Ag₅LaBa₂Se₆ (space group C2/m) | r²SCAN+rVV10 | La quadrupolar coupling constant CQ (absolute value) 16.6 MHz | highest nuclear quadrupole resonance frequency of lanthanum 3.30 MHz
YBa₂CsBr₈ (space group P2/m) | r²SCAN+rVV10 | Ba quadrupolar coupling constant CQ (absolute value) 40.1 MHz | highest nuclear quadrupole resonance frequency of barium 20.6 MHz | main component Vzz of the EFG tensor at Y 4.84 ×10²¹ V/m² | quadrupole asymmetry parameter for yttrium 0.45
CuIn4SbS8 (space group R3m) | DFT-r2SCAN | Sb quadrupolar coupling constant CQ (absolute value) 41.3 MHz | highest nuclear quadrupole resonance frequency of antimony 12.4 MHz
RhLiRb₂H₆ (space group P3̄m1) | DFT-r2SCAN | H quadrupolar coupling constant CQ (absolute value) 0.068 MHz | highest nuclear quadrupole resonance frequency of hydrogen 0.053 MHz
rubinite (Ti₂Ca₃Si₃O₁₂) | r²SCAN+U | Ti quadrupolar coupling constant CQ (absolute value) 44.1 MHz | highest nuclear quadrupole resonance frequency of titanium 9.45 MHz | main component Vzz of the EFG tensor at Si -1.48 ×10²¹ V/m² | quadrupole asymmetry parameter for silicon 0.00 | main component Vzz of the EFG tensor at O 5.57 ×10²¹ V/m² | quadrupole asymmetry parameter for oxygen 0.32
RhCa₃KO₆ (space group R3̄c) | DFT-r2SCAN | O quadrupolar coupling constant CQ (absolute value) 5.44 MHz | highest nuclear quadrupole resonance frequency of oxygen 1.56 MHz
Sr2IrBiN (space group P4/mmm) | r²SCAN+rVV10 | Bi quadrupolar coupling constant CQ (absolute value) 740 MHz | highest nuclear quadrupole resonance frequency of bismuth 123 MHz | main component Vzz of the EFG tensor at N -5.97 ×10²¹ V/m² | quadrupole asymmetry parameter for nitrogen 0.00 | N quadrupolar coupling constant CQ (absolute value) 2.95 MHz | highest nuclear quadrupole resonance frequency of nitrogen 2.21 MHz
Ba₆Te₃SI₂ (space group C2/m) | r²SCAN+rVV10 | I quadrupolar coupling constant CQ (absolute value) 77.5 MHz | highest nuclear quadrupole resonance frequency of iodine 23.3 MHz
Ru₅Zr₂B₂P (space group P4/mbm) | DFT-r2SCAN | B quadrupolar coupling constant CQ (absolute value) 0.078 MHz | highest nuclear quadrupole resonance frequency of boron 0.039 MHz | main component Vzz of the EFG tensor at P 3.57 ×10²¹ V/m² | quadrupole asymmetry parameter for phosphorus 0.00
Ga₂Zn₂Au₃ (space group C2/m) | DFT-r2SCAN | Ga quadrupolar coupling constant CQ (absolute value) 13.0 MHz | highest nuclear quadrupole resonance frequency of gallium 6.86 MHz
B20 manganese monogermanide | DFT-r2SCAN | Ge quadrupolar coupling constant CQ (absolute value) 43.8 MHz | highest nuclear quadrupole resonance frequency of germanium 7.26 MHz
RhVNb (space group Imma) | DFT-r2SCAN | V quadrupolar coupling constant CQ (absolute value) 1.60 MHz | highest nuclear quadrupole resonance frequency of vanadium 0.313 MHz | main component Vzz of the EFG tensor at Rh 4.84 ×10²¹ V/m² | quadrupole asymmetry parameter for rhodium 0.24
TcNa₂Cl₂F₄ (space group C2/m) | DFT-r2SCAN | Tc quadrupolar coupling constant CQ (absolute value) 19.4 MHz | highest nuclear quadrupole resonance frequency of technetium 3.20 MHz | main component Vzz of the EFG tensor at Cl 15.3 ×10²¹ V/m² | quadrupole asymmetry parameter for chlorine 0.41 | Cl quadrupolar coupling constant CQ (absolute value) 30.2 MHz | highest nuclear quadrupole resonance frequency of chlorine 15.5 MHz
GaZnCu₂Sc₄ (space group R3̄m) | DFT-r2SCAN | Zn quadrupolar coupling constant CQ (absolute value) 0.179 MHz | highest nuclear quadrupole resonance frequency of zinc 0.054 MHz | main component Vzz of the EFG tensor at Ga -0.05 ×10²¹ V/m² | quadrupole asymmetry parameter for gallium 0.00 | Ga quadrupolar coupling constant CQ (absolute value) 0.200 MHz | highest nuclear quadrupole resonance frequency of gallium 0.100 MHz
RbK2CdH5 (space group I4/mcm) | DFT-r2SCAN | K quadrupolar coupling constant CQ (absolute value) 2.20 MHz | highest nuclear quadrupole resonance frequency of potassium 1.11 MHz | main component Vzz of the EFG tensor at Cd -3.49 ×10²¹ V/m² | quadrupole asymmetry parameter for cadmium 0.00
Sc₅Gd₃O₁₂ (space group Ia3̄d) | DFT-r2SCAN | O quadrupolar coupling constant CQ (absolute value) 1.07 MHz | highest nuclear quadrupole resonance frequency of oxygen 0.301 MHz
HfNb2Zn6 (space group R-3m) | DFT-r2SCAN | Nb quadrupolar coupling constant CQ (absolute value) 146 MHz | highest nuclear quadrupole resonance frequency of niobium 24.3 MHz | main component Vzz of the EFG tensor at Zn 4.10 ×10²¹ V/m² | quadrupole asymmetry parameter for zinc 0.14 | Zn quadrupolar coupling constant CQ (absolute value) 12.1 MHz | highest nuclear quadrupole resonance frequency of zinc 3.61 MHz
Mg2PdAg5 (space group Pbam) | DFT-r2SCAN | Pd quadrupolar coupling constant CQ (absolute value) 84.0 MHz | highest nuclear quadrupole resonance frequency of palladium 25.1 MHz
C₆H₁₅ClN₂S (space group P1̄) | r²SCAN+rVV10 | Cl quadrupolar coupling constant CQ (absolute value) 5.09 MHz | highest nuclear quadrupole resonance frequency of chlorine 2.84 MHz
RuAsSe (space group P2₁/c) | DFT-r2SCAN | As quadrupolar coupling constant CQ (absolute value) 193 MHz | highest nuclear quadrupole resonance frequency of arsenic 96.8 MHz | main component Vzz of the EFG tensor at Se -10.8 ×10²¹ V/m² | quadrupole asymmetry parameter for selenium 0.15
PdLa (space group Pnma) | DFT-r2SCAN | Pd quadrupolar coupling constant CQ (absolute value) 97.9 MHz | highest nuclear quadrupole resonance frequency of palladium 28.0 MHz
Ag₃Mg₂La₃ (space group P6₃/mcm) | DFT-r2SCAN | Mg quadrupolar coupling constant CQ (absolute value) 0.415 MHz | highest nuclear quadrupole resonance frequency of magnesium 0.124 MHz | main component Vzz of the EFG tensor at Ag 8.72 ×10²¹ V/m² | quadrupole asymmetry parameter for silver 0.31
OsOCl₂ (space group Immm) | r²SCAN+rVV10 | Cl quadrupolar coupling constant CQ (absolute value) 39.2 MHz | highest nuclear quadrupole resonance frequency of chlorine 20.4 MHz
MnBaSb₂ (space group I4/mmm) | r²SCAN+rVV10 | Mn quadrupolar coupling constant CQ (absolute value) 8.34 MHz | highest nuclear quadrupole resonance frequency of manganese 2.50 MHz
NbCaSi₂O₇ (space group C2) | DFT-r2SCAN | Nb quadrupolar coupling constant CQ (absolute value) 49.8 MHz | highest nuclear quadrupole resonance frequency of niobium 8.27 MHz | main component Vzz of the EFG tensor at Si -2.50 ×10²¹ V/m² | quadrupole asymmetry parameter for silicon 0.62
Zn₂Sr₃Ge₂ (space group C2/m) | DFT-r2SCAN | Ge quadrupolar coupling constant CQ (absolute value) 63.0 MHz | highest nuclear quadrupole resonance frequency of germanium 10.4 MHz
RuNiBaP₂ (space group I4̄m2) | DFT-r2SCAN | Ni quadrupolar coupling constant CQ (absolute value) 0.789 MHz | highest nuclear quadrupole resonance frequency of nickel 0.394 MHz | main component Vzz of the EFG tensor at Ru -0.73 ×10²¹ V/m² | quadrupole asymmetry parameter for ruthenium 0.00 | Ru quadrupolar coupling constant CQ (absolute value) 8.08 MHz | highest nuclear quadrupole resonance frequency of ruthenium 2.42 MHz
PdSrSb₃ (space group Pbcm) | r²SCAN+rVV10 | Pd quadrupolar coupling constant CQ (absolute value) 48.5 MHz | highest nuclear quadrupole resonance frequency of palladium 13.5 MHz
PdNiSrSb₂ (space group P4/nmm) | DFT-r2SCAN | Ni quadrupolar coupling constant CQ (absolute value) 3.78 MHz | highest nuclear quadrupole resonance frequency of nickel 1.89 MHz | main component Vzz of the EFG tensor at Pd -2.75 ×10²¹ V/m² | quadrupole asymmetry parameter for palladium 0.00 | Pd quadrupolar coupling constant CQ (absolute value) 43.9 MHz | highest nuclear quadrupole resonance frequency of palladium 13.2 MHz
SnPdTi₂ (space group I4/mmm) | DFT-r2SCAN | Pd quadrupolar coupling constant CQ (absolute value) 145 MHz | highest nuclear quadrupole resonance frequency of palladium 43.6 MHz | main component Vzz of the EFG tensor at Sn -12.0 ×10²¹ V/m² | quadrupole asymmetry parameter for tin 0.00
Ga₆InZn (space group P4/mmm) | DFT-r2SCAN | In quadrupolar coupling constant CQ (absolute value) 30.6 MHz | highest nuclear quadrupole resonance frequency of indium 5.09 MHz
Sn₉Ca₂Sr (space group P4/mmm) | DFT-r2SCAN | Ca quadrupolar coupling constant CQ (absolute value) 0.166 MHz | highest nuclear quadrupole resonance frequency of calcium 0.036 MHz